Computed values

At the r²SCAN level, GaMgPd2 [Fm-3m, #225] shows a minimum optical phonon frequency ω_min at the Γ point (imaginary modes negative) of 117.1 cm-1, a mean coefficient of linear thermal expansion at T = 300 K of 15.72 ×10⁻⁶ K⁻¹, a thermodynamic Grüneisen parameter γth at 300 K of 2.435, a Cp at 300 K of 98.60 J/(mol K) and an entropy at 298.15 K of 145.76 J/(mol K).

At the r²SCAN level, Ba3Ga4In2 [P3m1, #156] shows a ΔE_hull of 52 meV/atom, a cohesion energy of 3.02 eV/atom, a DOS at EF of 0.39 per eV per atom, a bare Sommerfeld coefficient of 8.37 mJ/(mol K²) and a calculated density of 5.39 g/cc.

According to r²SCAN, MgTi5 [P-6m2, #187] has a ΔE_hull of 73 meV/atom, a cohesion energy of 4.12 eV/atom, a DOS at EF of 0.73 per eV per atom, a bare Sommerfeld coefficient of 10.38 mJ/(mol K²) and a calculated density of 4.05 g/cc.

According to r²SCAN, Au3Ba2Ge5 [Ibam, #72] has a ΔE_hull of 11 meV/atom, a cohesion energy of 3.87 eV/atom, a DOS at EF of 0.31 per eV per atom, a bare Sommerfeld coefficient of 7.3 mJ/(mol K²), a calculated density of 8.96 g/cc and a SOC-corrected formation energy of -0.509 eV/atom.

According to r2SCAN+U, Ca2Cr2O7 [C2/m] has an isochoric heat capacity CV at T = 50 K of 40 J/(mol K), an isochoric heat capacity CV at T = 100 K of 99 J/(mol K), an isochoric heat capacity CV at T = 200 K of 173 J/(mol K), an isochoric heat capacity CV at T = 298 K of 210 J/(mol K), an isochoric heat capacity CV at T = 600 K of 252 J/(mol K) and an isochoric heat capacity CV at T = 1000 K of 266 J/(mol K).

At the PBEsol+DMFT level, C5NbSi2Ta2 [P3m1, #156] shows a coefficient of the T-linear term in the electronic heat capacity of 11.06 mJ/(mol K²).

At the r²SCAN level, Ag6Si2Sr [P4/mmm, #123] shows a ΔE_hull of 26 meV/atom, a cohesion energy of 3.30 eV/atom, a DOS at EF of 0.27 per eV per atom, a bare Sommerfeld coefficient of 5.67 mJ/(mol K²) and a calculated density of 7.69 g/cc.

According to r²SCAN, AlGa3Mg4Sr2 [P-4m2, #115] has a ΔE_hull of 84 meV/atom, a cohesion energy of 2.51 eV/atom, a DOS at EF of 0.48 per eV per atom, a bare Sommerfeld coefficient of 11.4 mJ/(mol K²) and a calculated density of 3.45 g/cc.

At the r²SCAN level, SrP5 [P21/m] shows a ΔE_hull of 58 meV/atom, a cohesion energy of 3.61 eV/atom, a DOS at EF of 0.36 per eV per atom, a bare Sommerfeld coefficient of 5.10 mJ/(mol K²) and a calculated density of 2.96 g/cc.

At the r²SCAN level, the AgIn2-based alloy with site fractions of 2/8 Cu on the Ag sublattice and 3/16 Ga on the In sublattice shows a relative formation volume ΔVf/V_elements of -4.43 %, a heat of formation (ΔH_form) of -0.00932 eV/atom and an energy with respect to the most stable combination of other phases of 0.041 eV/atom.

According to r²SCAN, Ta2Cr3Si [P63/mmc] has a ΔE_hull of 22 meV/atom, a cohesion energy of 5.46 eV/atom, a DOS at EF of 0.31 per eV per atom, a bare Sommerfeld coefficient of 4.38 mJ/(mol K²), a calculated density of 11.13 g/cc and a SOC-corrected formation energy of -0.287 eV/atom.

At the r²SCAN level, Fe4Ge2Zr [Pnnm, #58] shows a ΔE_hull of 42 meV/atom, a cohesion energy of 4.85 eV/atom, a DOS at EF of 0.43 per eV per atom, a bare Sommerfeld coefficient of 7.00 mJ/(mol K²) and a calculated density of 7.66 g/cc.

According to r²SCAN, S8ScTi4 [R-3m, #166] has a ΔE_hull of 7 meV/atom, a cohesion energy of 5.28 eV/atom, a DOS at EF of 0.49 per eV per atom, a bare Sommerfeld coefficient of 14.8 mJ/(mol K²) and a calculated density of 3.32 g/cc.

In the lab, TiO (C2/m) shows a density of 4.93 g/cm³ (α, monoclinic, theoretical density). In the lab, TiO (cubic, Fm-3m) shows a cohesive energy of 6.4335 eV per atom (0 K). According to r²SCAN, alpha-titanium monoxide (TiO) has a ΔE_hull of 55 meV/atom, a cohesion energy of 6.51 eV/atom, a DOS at EF of 0.12 per eV per atom, a bare Sommerfeld coefficient of 0.56 mJ/(mol K²) and a calculated density of 4.95 g/cc.

According to r²SCAN, Ga3HfRu4 [Pmmm, #47] has a ΔE_hull of 34 meV/atom, a cohesion energy of 5.50 eV/atom, a DOS at EF of 0.73 per eV per atom, a bare Sommerfeld coefficient of 13.68 mJ/(mol K²), a calculated density of 11.48 g/cc and a SOC-corrected formation energy of -0.489 eV/atom.

According to r²SCAN, CoP3Si3 [P21, #4] has a phonon entropy Sph(50 K) of 2.8 J/(mol K), a phonon entropy Sph(100 K) of 21.0 J/(mol K), a phonon entropy Sph(200 K) of 76.3 J/(mol K), a phonon entropy Sph(298 K) of 126.7 J/(mol K), a phonon entropy Sph(600 K) of 235.2 J/(mol K) and a phonon entropy Sph(1000 K) of 321.3 J/(mol K).